{"formula": "Tl4MgNb2O8", "sg": "P-31m", "xc": "DFT-HSE06", "volume of the conventional unit cell [Å³]": 957.6, "number of atoms in the cell": 45, "volume per atom [Å³]": 21.28}
{"formula": "AlB2GaN4", "sg": "Imm2, No. 44", "xc": "DFT (LDA)", "unit-cell volume [Å³]": 175.8, "number of formula units Z": 2, "volume per atom [Å³]": 10.99}